Calculations on ordered CdTe0.5Se0.5 in P-4m2, No. 115 with DFT-HSE06 yield a HSE06 conduction-band complexity factor of 0.9, a HSE06 electron effective mass along the lightest direction of 0.11 m0, a maximum eigenvalue of the electron effective mass tensor at the HSE06 level of 0.11 m0, a smallest HSE06 direct gap between the first and second conduction bands near the band edge of 2.2 eV, an assured electron Fermi-surface complexity factor N_v*K* at the HSE06 level of 0.9 and an assured conduction-band density of states effective mass at the HSE06 level of 0.10 m0.